DFT results

## Li₂K₃F₆ (space group Fmmm)
HSE06 results
calculated Eg (one spin channel): 8.30 eV

## Rh₃MgTl₂F₁₂ (space group R3̄m)
HSE06 results
calculated Eg (one spin channel): 3.52 eV